Simulation summary

## HfNbTa2C4 (P2/m)
DFT-r2SCAN results
mean distance from the Ta site to its 6 nearest neighbours: 2.233 Å